Computed values

According to r2SCAN, Co2MnSe4 (C2/m) (at 300 K) (remark: metallic, and in good metals electrons carry most of the heat; the lattice part leaves out scattering by electrons, so may be too high) has a single-grain lattice thermal conductivity κl (a axis, 100 nm grain) of 2.2 W/m·K, a single-grain lattice thermal conductivity κl (b axis, 100 nm grain) of 4.6 W/m·K and a phonon thermal conductivity in the c direction inside one 100 nm grain of 3.2 W/m·K.
According to r2SCAN+rVV10, MoTeSe (R3m) (evaluated at temperature T = 600 K) has a single-grain lattice thermal conductivity κl (a axis, 100 nm grain) of 9.7 W/m·K, a single-grain lattice thermal conductivity κl (b axis, 100 nm grain) of 9.7 W/m·K and a phonon thermal conductivity in the c direction inside one 100 nm grain of 0.60 W/m·K.
At the r2SCAN+U level, MnTaMoO6 (P42nm) (at 300 K) shows a single-grain lattice thermal conductivity κl (a axis, 100 nm grain) of 3.8 W/m·K, a single-grain lattice thermal conductivity κl (b axis, 100 nm grain) of 3.8 W/m·K and a phonon thermal conductivity in the c direction inside one 100 nm grain of 2.7 W/m·K.
According to r2SCAN+rVV10, Sn3Cs2Sb2S10 (P2_1/c) (evaluated at temperature T = 300 K) has a single-grain lattice thermal conductivity κl (a axis, 100 nm grain) of 0.43 W/m·K, a single-grain lattice thermal conductivity κl (b axis, 100 nm grain) of 0.36 W/m·K and a phonon thermal conductivity in the c direction inside one 100 nm grain of 0.65 W/m·K.
At the r2SCAN+U level, La3MoO6 (lanthanum molybdenum oxide) (R-3) (evaluated at temperature T = 300 K) shows a single-grain lattice thermal conductivity κl (a axis, 100 nm grain) of 4.2 W/m·K, a single-grain lattice thermal conductivity κl (b axis, 100 nm grain) of 4.2 W/m·K and a phonon thermal conductivity in the c direction inside one 100 nm grain of 2.9 W/m·K.
According to r2SCAN, SrMn2As2 (strontium manganese arsenide) (I4/mmm) (evaluated at temperature T = 600 K) has a single-grain lattice thermal conductivity κl (a axis, 100 nm grain) of 1.6 W/m·K, a single-grain lattice thermal conductivity κl (b axis, 100 nm grain) of 1.6 W/m·K and a phonon thermal conductivity in the c direction inside one 100 nm grain of 0.70 W/m·K.
At the r2SCAN+rVV10 level, Ba6PdS5 (C2/m) (at 300 K) shows a single-grain lattice thermal conductivity κl (a axis, 100 nm grain) of 2.3 W/m·K, a single-grain lattice thermal conductivity κl (b axis, 100 nm grain) of 2.1 W/m·K and a phonon thermal conductivity in the c direction inside one 100 nm grain of 2.4 W/m·K.
At the r2SCAN level, Sr2ZnO3 (strontium zinc oxide) (C2/c) (evaluated at temperature T = 300 K) shows a single-grain lattice thermal conductivity κl (a axis, 100 nm grain) of 1.4 W/m·K, a single-grain lattice thermal conductivity κl (b axis, 100 nm grain) of 1.8 W/m·K and a phonon thermal conductivity in the c direction inside one 100 nm grain of 1.9 W/m·K.
At the r2SCAN+U level, Fe3TeO8 (P2) (evaluated at temperature T = 300 K) shows a single-grain lattice thermal conductivity κl (a axis, 100 nm grain) of 6.6 W/m·K, a single-grain lattice thermal conductivity κl (b axis, 100 nm grain) of 5.7 W/m·K and a phonon thermal conductivity in the c direction inside one 100 nm grain of 8.5 W/m·K.
At the r2SCAN+U level, CrSnO4 (chromium tin oxide) (C2/m) (evaluated at temperature T = 600 K) shows a single-grain lattice thermal conductivity κl (a axis, 100 nm grain) of 6.4 W/m·K, a single-grain lattice thermal conductivity κl (b axis, 100 nm grain) of 8.6 W/m·K and a phonon thermal conductivity in the c direction inside one 100 nm grain of 12 W/m·K.
At the r2SCAN level, RbPbIO6 (P6322) (at 300 K) shows a single-grain lattice thermal conductivity κl (a axis, 100 nm grain) of 2.5 W/m·K, a single-grain lattice thermal conductivity κl (b axis, 100 nm grain) of 2.5 W/m·K and a phonon thermal conductivity in the c direction inside one 100 nm grain of 0.66 W/m·K.
At the r2SCAN level, CsCu3O2 (cesium copper oxide) (P-3m1) (evaluated at temperature T = 300 K) shows a single-grain lattice thermal conductivity κl (a axis, 100 nm grain) of 1.5 W/m·K, a single-grain lattice thermal conductivity κl (b axis, 100 nm grain) of 1.5 W/m·K and a phonon thermal conductivity in the c direction inside one 100 nm grain of 0.41 W/m·K.